r2SCAN with HSE06 band edges gives a vacant O site in orthorhombic lanthanum gallate (site 8d at 0.23 0.54 0.73) (remark: further charges may be stable) an unpaired-electron count n_unp at a net charge of +2 of 0.00, an unpaired-electron count n_unp at a net charge of +1 of 1, an unpaired-electron count n_unp at a net charge of 0 of 0.00 and an unpaired-electron count n_unp at a net charge of -2 of 0.00.
r2SCAN with HSE06 band edges gives a K-on-Zr substitution in tetragonal zirconium oxide (remark: further charges may be stable) an unpaired-electron count n_unp at a net charge of -1 of 0.00, an unpaired-electron count n_unp at a net charge of -2 of 1 and an unpaired-electron count n_unp at a net charge of -3 of 0.00.
r2SCAN+rVV10 with HSE06 band edges gives a vacant Cl site in rubidium hexachloroplatinate(IV) (Rb2PtCl6) (space group Fm-3m) an unpaired-electron count n_unp at a net charge of +1 of 0.00, an unpaired-electron count n_unp at a net charge of 0 of 1 and an unpaired-electron count n_unp at a net charge of -1 of 0.00.
r2SCAN with HSE06 band edges gives a vacant In site in Mo2InBi3O12 (space group C2/c) (remark: further charges may be stable) an unpaired-electron count n_unp at a net charge of +2 of 1, an unpaired-electron count n_unp at a net charge of +1 of 2 and an unpaired-electron count n_unp at a net charge of -3 of 0.00.
r2SCAN with HSE06 band edges predicts that a vacant N site in ordered In0.5Al0.5N (space group Pna21) (site 4a at 0.1 0.15 0.41) has an unpaired-electron count n_unp at a net charge of +3 of 0.00, an unpaired-electron count n_unp at a net charge of +2 of 1 and an unpaired-electron count n_unp at a net charge of +1 of 0.00.
r2SCAN+rVV10 with HSE06 band edges gives interstitial H in 2H-SnS2 (space group P-3m1) (remark: further charges may be stable) an unpaired-electron count n_unp at a net charge of +1 of 0.00 and an unpaired-electron count n_unp at a net charge of 0 of 1.
r2SCAN with HSE06 band edges predicts that Al on Ge's site in AgGeSbO5 (space group C2/c) (remark: further charges may be stable) has an unpaired-electron count n_unp at a net charge of 0 of 1 and an unpaired-electron count n_unp at a net charge of -1 of 0.00.
r2SCAN+rVV10 with HSE06 band edges predicts that a Mg-on-Cu substitution in NbCu2AgSe4 (space group P-42m) (remark: further charges may be stable) has an unpaired-electron count n_unp at a net charge of +1 of 0.00 and an unpaired-electron count n_unp at a net charge of 0 of 1.
r2SCAN with HSE06 band edges gives a La-on-Al substitution in aluminum nitride (AlN) (remark: further charges may be stable) an unpaired-electron count n_unp at a net charge of +1 of 1 and an unpaired-electron count n_unp at a net charge of 0 of 0.00.
r2SCAN with HSE06 band edges predicts that a native Sr interstitial in strontium metasilicate (SrSiO3) (space group P-1) (remark: further charges may be stable) has an unpaired-electron count n_unp at a net charge of +2 of 0.00, an unpaired-electron count n_unp at a net charge of +1 of 1 and an unpaired-electron count n_unp at a net charge of 0 of 0.00.
r2SCAN with HSE06 band edges gives a vacant Zn site in ZnMg5O6 (space group C2/m) (remark: further charges may be stable) an unpaired-electron count n_unp at a net charge of -1 of 1 and an unpaired-electron count n_unp at a net charge of -2 of 0.00.
r2SCAN with HSE06 band edges predicts that an Al-on-Ti substitution in silver hexafluorotitanate (Ag2TiF6) (space group P42/mnm) (remark: further charges may be stable) has an unpaired-electron count n_unp at a net charge of 0 of 1 and an unpaired-electron count n_unp at a net charge of -1 of 0.00.
r2SCAN with HSE06 band edges predicts that B vacancy in BaZr(BO3)2 (space group R-3) has an unpaired-electron count n_unp at a net charge of +2 of 1, an unpaired-electron count n_unp at a net charge of +1 of 0.00, an unpaired-electron count n_unp at a net charge of 0 of 1, an unpaired-electron count n_unp at a net charge of -1 of 0.00 and an unpaired-electron count n_unp at a net charge of -3 of 0.00.
r2SCAN with HSE06 band edges predicts that Li on Sr's site in SrCa5O6 (space group C2/m) has an unpaired-electron count n_unp at a net charge of +2 of 1, an unpaired-electron count n_unp at a net charge of +1 of 0.00, an unpaired-electron count n_unp at a net charge of 0 of 1 and an unpaired-electron count n_unp at a net charge of -1 of 0.00.
r2SCAN with HSE06 band edges predicts that a vacant Be site in BeCN2 (space group I-4m2) (remark: further charges may be stable) has an unpaired-electron count n_unp at a net charge of -1 of 1 and an unpaired-electron count n_unp at a net charge of -2 of 0.00.
r2SCAN with HSE06 band edges predicts that interstitial Sc in Lu3ScO6 (space group R-3) has an unpaired-electron count n_unp at a net charge of +3 of 0.00, an unpaired-electron count n_unp at a net charge of +2 of 1, an unpaired-electron count n_unp at a net charge of +1 of 0.00, an unpaired-electron count n_unp at a net charge of 0 of 1 and an unpaired-electron count n_unp at a net charge of -1 of 2.
r2SCAN with HSE06 band edges predicts that a N-on-O substitution in MgLa2GeO6 (space group R-3) has an unpaired-electron count n_unp at a net charge of +3 of 0.00, an unpaired-electron count n_unp at a net charge of +2 of 1, an unpaired-electron count n_unp at a net charge of +1 of 0.00, an unpaired-electron count n_unp at a net charge of 0 of 1 and an unpaired-electron count n_unp at a net charge of -1 of 0.00.
r2SCAN with HSE06 band edges gives a native O interstitial in barium disilicate (BaSi2O5) (space group Pnma) an unpaired-electron count n_unp at a net charge of +2 of 0.00, an unpaired-electron count n_unp at a net charge of +1 of 1, an unpaired-electron count n_unp at a net charge of 0 of 0.00, an unpaired-electron count n_unp at a net charge of -1 of 1 and an unpaired-electron count n_unp at a net charge of -2 of 0.00.
r2SCAN with HSE06 band edges predicts that a vacant N site in SnMg2GeN4 (space group Pmn21) (site 2a at 0 0.36 0.11) has an unpaired-electron count n_unp at a net charge of +3 of 0.00, an unpaired-electron count n_unp at a net charge of +2 of 1, an unpaired-electron count n_unp at a net charge of +1 of 0.00 and an unpaired-electron count n_unp at a net charge of 0 of 1.
r2SCAN with HSE06 band edges gives a La-on-Sr substitution in Al4Sc2Sr6O15 (space group C2) (site 2b at 0 0.94 0.5) (remark: further charges may be stable) an unpaired-electron count n_unp at a net charge of +1 of 0.00 and an unpaired-electron count n_unp at a net charge of 0 of 1.
r2SCAN+rVV10 with HSE06 band edges predicts that a P-on-Mo substitution in 2H-molybdenum(IV) sulfide (space group P63/mmc) has an unpaired-electron count n_unp at a net charge of 0 of 1 and an unpaired-electron count n_unp at a net charge of -1 of 0.00.
r2SCAN with HSE06 band edges predicts that a vacant Al site in Al5C3N (space group P63/mmc) (site 4f at 1/3 2/3 0.05) has an unpaired-electron count n_unp at a net charge of -2 of 1 and an unpaired-electron count n_unp at a net charge of -3 of 0.00.
r2SCAN with HSE06 band edges predicts that B vacancy in Ba2Mg(BO3)2 (space group R-3m) (remark: further charges may be stable) has an unpaired-electron count n_unp at a net charge of +2 of 1, an unpaired-electron count n_unp at a net charge of +1 of 0.00, an unpaired-electron count n_unp at a net charge of -1 of 2, an unpaired-electron count n_unp at a net charge of -2 of 1 and an unpaired-electron count n_unp at a net charge of -3 of 0.00.
r2SCAN with HSE06 band edges gives a vacant Ti site in TiSc2CaO6 (space group R3) an unpaired-electron count n_unp at a net charge of +4 of 0.00, an unpaired-electron count n_unp at a net charge of +3 of 1, an unpaired-electron count n_unp at a net charge of +1 of 1, an unpaired-electron count n_unp at a net charge of 0 of 0.00, an unpaired-electron count n_unp at a net charge of -3 of 1 and an unpaired-electron count n_unp at a net charge of -4 of 0.00.